DFT results

compound & symmetry & functional & result \\
\hline
WGe2 & I4/mmm, no. 139 & r²SCAN & lowest optical phonon at the zone centre (negative if imaginary) 168.5 cm⁻¹; mean linear thermal expansion coefficient at 300 K 8.635 10⁻⁶/K; thermal expansion coefficient across the c axis at 300 K 7.869 10⁻⁶/K; thermal expansion coefficient along the c axis at 300 K 10.17 10⁻⁶/K; mean Grüneisen parameter at 300 K 1.902; heat capacity at constant pressure at 300 K 71.79 J/(mol K) \\
InAlAsBi & Pmmn, no. 59 & GGA-PBEsol & lowest optical phonon at the zone centre (negative if imaginary) 39.10 cm⁻¹; mean linear thermal expansion coefficient at 300 K 17.84 10⁻⁶/K; mean Grüneisen parameter at 300 K 1.948; heat capacity at constant pressure at 300 K 100.48 J/(mol K); entropy at 298.15 K 182.60 J/(mol K) \\